DFT results

r2SCAN+U run on tetragonal lead manganese rhenium oxide (Pb2MnReO6) [I4mm] finished: avg. Bader charge (Pb) = 1.42 e, avg. Bader charge (Mn) = 1.58 e, avg. Bader charge (Re) = 2.79 e, avg. Bader charge (O) = -1.20 e
r2SCAN+U+rVV10 run on monoclinic Ca3MnBr2Cl6 [C2/m] finished: electron effective mass for density of states calculations = 0.80 m0, effective DOS Nc (T = 300 K) = 1.8e+19 per cm³, E(next same-spin CB) − E(lowest CB) = 0.15 eV, opposite-spin CB edge relative to the overall CB minimum = 0.01 eV, effective mass of a hole (m*h) = 16 m0, m*_DOS,h = 9.1 m0
r2SCAN+U run on V4O7F5 [P1] finished: elastic modulus c45 = -13.3 GPa, elastic modulus c46 = 2.9 GPa, elastic modulus c56 = -8.1 GPa
r2SCAN run on monoclinic TlAc(BO3)2 [C2/c] finished: formation enthalpy = -2.5 eV/atom
MACE-MPA-0 (machine-learned potential) run on tetragonal La-Rh-Li compound LaRh2Li4 [I4/mmm] (remark: doubtful: the cell is unstable against strain in DFT) finished: single-crystal elastic constant C11 = 60.26 GPa, single-crystal elastic constant C12 = 68.24 GPa, single-crystal elastic constant C13 = 46.21 GPa, single-crystal elastic constant C33 = 118.6 GPa, single-crystal elastic constant C44 = 6.01 GPa
r2SCAN+U run on monoclinic Mn(SeO3)2 (manganese(IV) selenite) [P2_1/c] finished: bulk modulus B = 41 GPa
r2SCAN run on Rb6Au5Cl [C2/m] finished: Rb 4p orbital occupancy per atom = 6.0, mean energy of the filled rubidium 4p states measured from the valence band edge = -10.00 eV, Au 5d orbital occupancy per atom = 10, mean energy of the filled gold 5d states measured from the valence band edge = -1.18 eV, Cl 3p orbital occupancy per atom = 5.8, mean energy of the filled chlorine 3p states measured from the valence band edge = -1.96 eV
r2SCAN+rVV10 run on P63/mmc CuScO2(11-20) on Cmc21 Bi2SiO5(100) finished: shortest nearest-neighbor distance across the interface = 2.19 angstrom, interfacial dipole shift = -1.02 eV
r2SCAN run on LiNi2P2 [I4/mmm] finished: shear modulus = 48.1 GPa, Young's modulus = 129 GPa, Poisson's ratio = 0.34, density = 4.85 g cm⁻³, bulk modulus (K) = 130 GPa, elastic anisotropy index Aᵁ = 1.3
r2SCAN run on tetragonal FeCdGe2As4 [I-4] finished: formation enthalpy = 0.0 eV/atom
r2SCAN+rVV10 shifted to the HSE06 gap run on orthorhombic K2CuBr2Cl2 [Fmmm] finished: refractive index in the long-wavelength limit = 1.76, ε_inf = 3.10, optical constant n at 589 nm = 1.90, birefringence in the long-wavelength limit = 0.281, Δn at 589 nm = 0.452, direct optical absorption onset E_onset at 1 μm⁻¹ = 2.56 eV
r2SCAN+rVV10 shifted to the HSE06 gap run on trigonal cesium zinc thallium antimonide (CsZn2TlSb2) [P-3m1] finished: ordinary-ray index of refraction at a wavelength of 589 nm = 5.56, refractive index at 589 nm for light polarized along c = 3.88
r2SCAN+SOC run on AuSeO3 [P-1], holes (remark: The undoped crystal's own electrons and holes change the coefficient by 10 μV/K or more up to 10¹⁸ per cm³ at 900 K, and the second set's often at heavier doping and lower temperature too. Those values hang on the gap, and on giving electrons and holes the same relaxation time. r2SCAN usually makes a gap too narrow. HSE06 gives these bands a gap of 2.17 eV) finished: thermoelectric power at 300 K and a carrier density of 1e+18 cm⁻³ = 698 μV/K, thermoelectric power at 300 K and a carrier density of 1e+19 cm⁻³ = 500 μV/K, thermoelectric power at 300 K and a carrier density of 1e+20 cm⁻³ = 303 μV/K, thermoelectric power at 300 K and a carrier density of 1e+21 cm⁻³ = 125 μV/K
r2SCAN run on monoclinic Ba-Sr-Au compound Ba4SrAu [P2_1/m] finished: formation enthalpy = -0.2 eV/atom
r2SCAN run on hexagonal MnNiGe, (10-12) face finished: work function Φ = 4.3 eV
r2SCAN run on orthorhombic Co-Ir compound CoIr3 [Pmmm] finished: elastic modulus c11 = 644 GPa, elastic modulus c12 = 203 GPa, elastic modulus c13 = 135 GPa, elastic modulus c22 = 501 GPa, elastic modulus c23 = 227 GPa, elastic modulus c33 = 611 GPa
r2SCAN+rVV10 and r2SCAN run on Pb7SnTe8 [Fm-3m] finished: average ħω_LO = 14 meV
HSE06 run on Sr2PtHfO6 [P21/c], (010) surface, ending in 2 O over Sr2PtHfO2, from the bulk band edges finished: CBM depth below vacuum = 2.9 eV
r2SCAN+rVV10 run on orthorhombic C5H5NO2 [P2_12_12_1] finished: electron effective mass for density of states calculations = 9.4 m0, effective DOS Nc (T = 300 K) = 7.2e+20 per cm³, energy difference between the first and second conduction bands = 0.00 eV, effective mass of a hole (m*h) = 11 m0, m*_DOS,h = 21 m0, VB effective density of states at 300 K = 2.3e+21 per cm³
r2SCAN run on tetragonal strontium nickel tin germanide (Sr2Ni4Sn3Ge) [P-4m2] finished: ⟨V_Bader⟩(Sr) = 18.3 Å³, ⟨V_Bader⟩(Ni) = 17.3 Å³, ⟨V_Bader⟩(Sn) = 24.3 Å³, ⟨V_Bader⟩(Ge) = 21.1 Å³
HSE06 run on rhombohedral lithium tantalum niobium oxide (Li2TaNbO6) [R3], Tm atom occupying a Li lattice site (Tm_Li), 3a (0, 0, 0) (remark: further charges may be stable) finished: E_ZPL (hole capture, initial charge +1) = 4.41 eV, Franck–Condon relaxation energy on hole trapping by the +1 charge state = 0.92 eV, ⟨ħω⟩ (h⁺ capture, initial q = +1) = 93 meV, Huang–Rhys factor (lower bound) for hole capture in the +1 charge state = 9.8, classical barrier height Eb for nonradiative h⁺ capture at q = +1 = 3.33 eV, luminescence peak if a centre of charge +1 captures a hole radiatively = 3.49 eV
PBEsol run on trigonal YPO2S [P3m1] finished: lowest optical phonon frequency at Γ (imaginary shown as negative) = -312.7 cm^-1, average high-frequency dielectric constant = 7.971, static refractive index n(0) averaged over directions = 2.823, birefringence n∥ − n⊥ relative to the optic axis = -0.129
r2SCAN with HSE06 band edges run on coesite (silica), P atom occupying a Si lattice site (P_Si), 8f site at (0.22, 0.41, 0.46) finished: (+/-) charge transition level above the VBM = 5.97 eV, (+/-) charge transition level below the CBM = 1.73 eV
r2SCAN+rVV10 run on tetragonal potassium silver tin bromide (K2AgSnBr6) [I4/m] finished: formation enthalpy = -1.2 eV/atom
r2SCAN run on tetragonal Sc-Bi compound Sc2Bi [I4/mmm] finished: avg. Bader charge (Sc) = 1.04 e, avg. Bader charge (Bi) = -2.09 e
r2SCAN run on AgAuBr2F3 [P-1] finished: energy above the convex hull = 50 meV atom⁻¹, cohesive energy per atom = 2.50 eV/atom, density = 5.74 g cm⁻³, ΔHf (incl. SOC) = -0.860 eV/atom
r2SCAN run on monoclinic strontium zinc germanide (Sr3Zn4Ge2) [C2/m] finished: elastic modulus c44 = 38.5 GPa, elastic modulus c55 = 22.5 GPa, elastic modulus c66 = 38.6 GPa, elastic modulus c15 = -17.2 GPa, elastic modulus c25 = 3.5 GPa, elastic modulus c35 = -10.0 GPa
SevenNet-0+D3(BJ) (machine-learned potential) run on monoclinic C28F14O6 [P2_1/c] finished: volume = 13 Å3/atom
rVV10 run on monoclinic zirconium titanium hafnium sulfide (ZrTiHfS6) [Cm] finished: hole effective mass (harmonic mean over directions) = 0.647 m0
r2SCAN run on tetragonal barium magnesium silver germanide (BaMgAgGe2) [I-4m2] finished: phonon-limited basal-plane resistivity at 300 K = 17.20 micro-ohm cm, phonon-limited electrical resistivity ρc at 300 K = 21.02 micro-ohm cm, λep = 0.250, electron MFP at 300 K = 12.91 nm
r2SCAN+SOC run on α-lithium aluminum hydride, holes in the valence band finished: maximum power factor per unit relaxation time (PF/τ) at 300 K = 9.7 ×10¹⁰ W/(m K² s), maximum power factor per unit relaxation time (PF/τ) at 600 K = 23 ×10¹⁰ W/(m K² s), maximum power factor per unit relaxation time (PF/τ) at 900 K = 33 ×10¹⁰ W/(m K² s)
PBEsol run on PtCo3Pd [Imm2] finished: density = 12.84 g cm⁻³, nearest-neighbor distance averaged over all atoms = 2.525 angstrom, a-axis lattice constant = 2.627 angstrom, b-axis length = 3.581 angstrom, unit-cell parameter c = 13.15 angstrom, mean distance d_avg of the 12 nearest atoms from the Pt site = 2.605 angstrom